First-principles data

Q: What does r²SCAN give for tetragonal AlFO (No. 92)?
A: The cell volume is 121.4 Å³ and the number of atoms in the cell is 12.

Q: What does r²SCAN+rVV10 give for monoclinic Cd₃Hg₃S₂Se₂Te₂ (No. 8)?
A: The cell volume V (24 atoms) is 704.2 Å³.

Q: What does PET-OMat-S+D3(BJ) (machine-learned potential) give for orthorhombic BeSSe₂Zn₂ (No. 44)?
A: The volume of the conventional unit cell (Z = 2) is 234.0 Å³.

Task: estimate the MACE-MPA-0 (machine-learned potential) result for monoclinic Cd₃SSeTe₂Zn (No. 8).
Answer: unit cell volume 486.2 Å³ and number of atoms in the cell 16